First-principles data

* Mg3RhAu2Ga3 [P-62m, #189]: DFT-r2SCAN rhodium 4d density of states at the Fermi energy per eV per rhodium atom 0.51, gold 5d density of states at the Fermi energy per eV per gold atom 0.053, gallium 4s density of states at the Fermi energy per eV per gallium atom 0.074, gallium 4p density of states at the Fermi energy per eV per gallium atom 0.43
* La2NiPt4Sb3 [P-4m2]: DFT-r2SCAN lanthanum 5d density of states at the Fermi energy per eV per lanthanum atom 0.60, lanthanum 4f density of states at the Fermi energy per eV per lanthanum atom 0.091, nickel 3d density of states at the Fermi energy per eV per nickel atom 0.80, platinum 5d density of states at the Fermi energy per eV per platinum atom 0.30, antimony 5s density of states at the Fermi energy per eV per antimony atom 0.027, antimony 5p density of states at the Fermi energy per eV per antimony atom 0.32
* TiMn2Co5 [I4/mmm, #139]: DFT-r2SCAN titanium 3d density of states at the Fermi energy per eV per titanium atom 0.54, manganese 3d density of states at the Fermi energy per eV per manganese atom 0.29, cobalt 3d density of states at the Fermi energy per eV per cobalt atom 0.58
* Re2OBr8 [P-1]: r2SCAN+rVV10 rhenium 5d density of states at the Fermi energy per eV per rhenium atom 0.50, oxygen 2p density of states at the Fermi energy per eV per oxygen atom 0.032, bromine 4p density of states at the Fermi energy per eV per bromine atom 0.14
* Ca4Pt2AgAu [R-3m, #166]: DFT-r2SCAN calcium 3d density of states at the Fermi energy per eV per calcium atom 0.53, platinum 5d density of states at the Fermi energy per eV per platinum atom 0.12, silver 4d density of states at the Fermi energy per eV per silver atom 0.021, gold 5d density of states at the Fermi energy per eV per gold atom 0.028
* La3Mg3Pd2Au [P-62m, #189]: DFT-r2SCAN lanthanum 5d density of states at the Fermi energy per eV per lanthanum atom 1.06, lanthanum 4f density of states at the Fermi energy per eV per lanthanum atom 0.13, palladium 4d density of states at the Fermi energy per eV per palladium atom 0.11, gold 5d density of states at the Fermi energy per eV per gold atom 0.056
* MgAg2In [Fm-3m, #225]: DFT-r2SCAN silver 4d density of states at the Fermi energy per eV per silver atom 0.031, indium 5s density of states at the Fermi energy per eV per indium atom 0.059, indium 5p density of states at the Fermi energy per eV per indium atom 0.43
* LaMg2Ni3 [P6/mmm, #191]: DFT-r2SCAN lanthanum 5d density of states at the Fermi energy per eV per lanthanum atom 0.55, lanthanum 4f density of states at the Fermi energy per eV per lanthanum atom 0.042, nickel 3d density of states at the Fermi energy per eV per nickel atom 0.26